Q: What does LDA give for TaNb3P4 in C2?
A: The cell volume V is 245.0 Å³, the number of formula units Z is 2 and the volume per atom is 15.31 Å³.

Q: What does r2SCAN give for tetragonal Mg$_2$IrH$_5$ in P4/nmm?
A: The unit-cell volume is 145.0 Å³, the number of atoms in the cell is 16 and the volume per atom is 9.060 Å³.

Q: What does r2SCAN give for Mn2FeSn in F-43m?
A: The unit-cell volume is 238.6 Å³, the number of formula units Z is 4 and the volume per atom is 14.91 Å³.

Task: estimate the rev-vdW-DF2 result for trigonal InB$_3$N$_2$P$_2$ in P3m1.
Answer: unit cell volume (Z = 1) 112.9 Å³ and volume per atom 14.11 Å³

Q: What does SevenNet-l3i5 (machine-learned potential) give for orthorhombic HfZr$_2$VN$_4$ in Pmm2?
A: The unit cell volume (8 atoms) is 90.83 Å³.

Q: What does TM give for tetragonal Rb$_2$SCl$_4$IBr in I4mm?
A: The conventional cell volume (Z = 2) is 520.3 Å³ and the volume per atom is 28.91 Å³.

Task: estimate the r2SCAN result for 2H-BaNiO3 in P6_3/mmc, hexagonal.
Answer: cell volume V (Z = 2) 132.1 Å³

Q: What does r²SCAN+rVV10 give for BaSrTeSe in R3m?
A: The unit cell volume (hexagonal axes) is 437.6 Å³ and the number of atoms in the cell is 12.

Q: What does PBEsol give for AgIn3As2Te2 in P-4m2?
A: The conventional cell volume is 244.6 Å³ and the number of formula units Z is 1.

Task: estimate the r2SCAN result for hexagonal Ta$_2$Fe$_3$Pt in P6$_3$/mmc.
Answer: unit cell volume (Z = 2) 171.2 Å³ and volume per atom 14.27 Å³

Task: estimate the PBEsol result for tetragonal Fr$_2$TaOCl$_5$ in I4mm.
Answer: volume of the conventional unit cell 549.3 Å³, number of atoms in the cell 18 and volume per atom 30.51 Å³

Q: What does HSE06 give for IrGe in Pnma?
A: The unit cell volume (Z = 4) is 122.7 Å³.

Q: What does PBEsol give for trigonal NiIn$_2$ in P$\bar{3}$m1?
A: The unit-cell volume (3 atoms) is 56.20 Å³.

Q: What does PBEsol give for antifluorite Li$_2$S?
A: The cell volume is 180.8 Å³ and the number of atoms in the cell is 12.

Task: estimate the PBEsol result for half-Heusler TiCoSb.
Answer: unit cell volume 196.8 Å³ and number of atoms in the cell 12

Task: estimate the LDA result for cubic AlF$_3$ in Pm$\bar{3}$m.
Answer: cell volume (Z = 1) 44.90 Å³

Q: What does r2SCAN give for Sr2YbIn2H2 in I4/mmm?
A: The unit cell volume is 341.5 Å³ and the number of atoms in the cell is 14.

Q: What does MACE-MPA-0 (machine-learned potential) give for cubic TiP in Fm$\bar{3}$m?
A: The cell volume V is 119.7 Å³ and the number of atoms in the cell is 8.

Task: estimate the HSE06 result for orthorhombic Be$_2$SeS in Pna2$_1$.
Answer: volume of the conventional unit cell 250.2 Å³ and number of formula units Z 4

Q: What does rVV10 give for Pb2NiF6 in P-3?
A: The unit cell volume (9 atoms) is 124.8 Å³ and the volume per atom is 13.87 Å³.

Q: What does SevenNet-0+D3(BJ) (machine-learned potential) give for tetragonal Pb$_2$ScNbO$_6$ in P4/mmm?
A: The unit cell volume (Z = 1) is 136.6 Å³ and the volume per atom is 13.66 Å³.

Q: What does r2SCAN give for rhombohedral Sc$_4$CoNi$_2$Pd in R$\bar{3}$m?
A: The volume of the conventional unit cell (hexagonal axes) is 389.8 Å³, the number of formula units Z is 3 and the volume per atom is 16.24 Å³.

Task: estimate the PET-OMat-S (machine-learned potential) result for hexagonal ScAgGa in P$\bar{6}$2m.
Answer: unit-cell volume (Z = 3) 168.6 Å³

Q: What does r²SCAN+rVV10 give for KSeH in P21/m?
A: The unit cell volume is 149.2 Å³ and the number of atoms in the cell is 6.